compound & symmetry & system & method & result \\
\hline
Sr4SeS3 & C2/m, #12 & F on the S site (F_S), site 4i at 0.25 0 0.75, in the growth that favours it most & r2SCAN+rVV10 with HSE06 band edges & defect formation energy of the +1 charge state for EF at the valence band edge -1.97 eV; defect formation energy of the 0 charge state for EF at the valence band edge 1.17 eV; defect formation energy of the -1 charge state for EF at the valence band edge 4.80 eV \\
La3Pd4Ga2 & C2/m, #12 & - & r²SCAN & heat of formation -0.85 eV atom⁻¹ \\
Zr2SiP3 & P-4m2, #115 & - & r²SCAN & color coordinate L* 74; colour parameter a* 0.00; b* coordinate in CIELAB colour space -2; C* value in CIELAB color space 2 \\
Mg4Te3Se & P-4m2, #115 & holes & PBEsol on HSE06 bands + SOC & 300 K drift mobility 33 cm2/V·s; weighted mobility μw at 300 K 25 cm2/V·s; diffusion coefficient D at 300 K 0.85 cm²/s; transport relaxation time τ at 300 K 18 fs; acoustic-mode share of the electrical resistance to the nearest 5 per cent 5; transport effective mass at 300 K 0.99 m_0 \\